Computed values

Au (+1.5% equibiaxial strain in (111), other strain components zero) was studied in rSCAN, where its near-Fermi-level density of states (DOS, window half-width ≈ 0.2 eV) equals 0.276 states/eV per atom, its mean Fermi velocity ⟨v_F⟩ equals 14.20 10⁵ m/s and its mean in-plane stress σ_∥ (positive = tensile) equals 4.116 GPa. Within r²SCAN, orthorhombic NbMo7 in Cmmm is found to have a mass per unit volume of 9.989 g/cm^3, a mean distance to the closest neighbouring atom of 2.736 angstrom, a cell length a of 6.331 angstrom, a b of 8.973 angstrom, a lattice parameter c of 4.475 angstrom and a mean bond length between the Nb site and its 8 nearest neighbours of 2.747 angstrom. Within r²SCAN+rVV10, rhombohedral KPaAs2 in R-3m (temperature: 600 K) is found to have a median velocity of phonons carrying heat along the best-conducting direction of 1.5 km/s and a median relaxation time of heat-carrying phonons along the highest-κ direction of 9.7 ps. Within r²SCAN, tetragonal MgAs2O4 in P42/mbc (temperature: 300 K) is found to have a lattice thermal conductivity along the a axis within a single 100 nm grain of 3.2 W m⁻¹ K⁻¹, a lattice thermal conductivity along the b axis within a single 100 nm grain of 3.2 W m⁻¹ K⁻¹ and a lattice thermal conductivity along the c axis within a single 100 nm grain of 7.1 W m⁻¹ K⁻¹. Within r²SCAN, cubic PtAuBi in F-43m is found to have a Pt 5d projected DOS at the Fermi level (states/eV per Pt atom) of 0.30, an Au 5d projected DOS at the Fermi level (states/eV per Au atom) of 0.12, a Bi 6s projected DOS at the Fermi level (states/eV per Bi atom) of 0.029 and a Bi 6p projected DOS at the Fermi level (states/eV per Bi atom) of 0.47. Within r²SCAN+U shifted to the HSE06 gap, monoclinic CrVF5 in C2/c is found to have an index of refraction at 589 nm approximately perpendicular to the bc-plane of 1.59, a refractive index at 589 nm at 6° to the c axis of 1.61 and an index of refraction along b at a wavelength of 589 nm of 1.84. Substitutional selenium on the zinc site (Se_Zn) in ZnAl2O4 spinel in Fd-3m (Se doping level: 25%) was studied in GW (G₀W₀@r²SCAN), where its calculated widest gap in the density of states around E_F equals 4.299 eV and its calculated gap between the highest occupied and lowest unoccupied levels equals 4.299 eV. Within r²SCAN, MnPd2Pt9 in P4/mmm is found to have a DOS at the Fermi level of 1.32 per eV per atom. tetragonal BaFe2PAs in I4mm was studied in r²SCAN (remark: without LO-TO splitting), where its highest optical phonon frequency at Γ equals 415 1/cm. tetragonal AgHg2AlSe4 in I-42m was studied in r²SCAN+rVV10, where its net magnetic moment μ equals 0.0 Bohr magnetons per atom. Within r²SCAN+rVV10, orthorhombic HgZn3Se4 in Pmn21 is found to have an E above hull of 15 meV per atom, a cohesive energy per atom of 2.74 eV atom⁻¹, a mass per unit volume of 6.19 g/cm^3 and a spin-orbit-corrected formation energy per atom of -0.672 eV atom⁻¹. Within r²SCAN, Nb2WGa2 in P4/mbm is found to have a nearest-neighbour spacing d(Ga–Ga) of 2.44 angstrom, a nearest-neighbour Nb–Ga distance of 2.58 angstrom and a nearest-neighbour W–Ga distance of 2.66 angstrom. trigonal K3Mg2PdF9 in P-3m1 was studied in r²SCAN shifted to the HSE06 gap, where its energy at which direct absorption first reaches 1 per micrometre equals 4.28 eV, its calculated excess of the optical onset over the energy gap equals 0.07 eV, its energy at which direct absorption first reaches 10 per micrometre equals 6.81 eV, its direct-transition absorption coefficient α(589 nm) equals 0.00 per μm and its ideal solar cell efficiency for a 0.5 μm thick absorber with direct absorption only equals 0.0 %. monoclinic InGa2Te3 in C2/m was studied in rev-vdW-DF2, where its direction-averaged hole mass m_h (harmonic mean) equals 0.257 m_0. Within DD-RSH-CAM, antisite phosphorus on the gallium sublattice (P_Ga) in cubic Ga4As3P in P-43m is found to have a (2+/+) double donor level above the valence band of 0.86 eV, a (2+/+) double donor level below the conduction band of 0.95 eV, a (+/0) donor level above the valence band of 1.08 eV, a (+/0) donor level below the conduction band of 0.74 eV, a (0/-) acceptor level above the valence band of 1.80 eV and a (0/-) acceptor level below the conduction band of 0.02 eV. Within r²SCAN, CaCO3-IIIb in P-1 is found to have an elastic constant C24 of -4.3 GPa, an elastic constant C25 of 3.3 GPa, an elastic constant C26 of -29.5 GPa, an elastic constant C34 of -6.8 GPa, an elastic constant C35 of -27.9 GPa and an elastic constant C36 of -4.1 GPa. Within r²SCAN, monoclinic Sr2Zn2Ga in C2/c is found to have a nearest-neighbour Zn–Ga distance of 2.69 angstrom and a nearest-neighbour Sr–Zn distance of 3.20 angstrom. Within r²SCAN, tetragonal Ti2NiPdCu2Al2 in P-4m2 is found to have a CIE 1976 lightness of 72, an a* (CIELAB colour) of 2, a b* value of 3 and a colour coordinate C* (CIELAB) of 3. monoclinic Sn2SiGe5 in Cm was studied in LDA, where its lowest zone-center optical phonon frequency (negative if imaginary) equals 48.44 1/cm. P63/mmc MoTe2(0001) on Fm-3m SrS(100) was studied in r²SCAN+rVV10 with HSE06 band edges, where its ΔE_v (film relative to the substrate) equals 0.277 eV and its ΔE_c (film relative to the substrate) equals -1.93 eV. rhombohedral Co2Si3Te3 in R-3 was studied in r²SCAN+rVV10, where its cell volume per atom equals 19 A^3/atom. Within r²SCAN, monoclinic La3AuO6 in P2/m is found to have an E above hull of 0.0 meV per atom, a cohesive energy per atom of 6.14 eV atom⁻¹, a mass per unit volume of 7.59 g/cm^3 and a spin-orbit-corrected formation energy per atom of -2.928 eV atom⁻¹. Within r²SCAN+SOC, substitutional zinc on the indium site (Zn_In) in tetragonal Y2IrIn in P4/mmm (site fraction 1/8) is found to have a near-Fermi-level density of states (DOS, window half-width ≈ 0.4 eV) of 0.528 states/eV per atom. Within r²SCAN+U, MnSnMoO6 in P42nm is found to have a hole effective mass in the ab plane of 7.2 m_0 and a hole effective mass along the c axis of 8.0 m_0.